Calculated properties

Task: estimate the PBE+U result for LaGdW₂N₆ (space group Amm2).
Answer: cell volume V (Z = 2) 266.4 Å³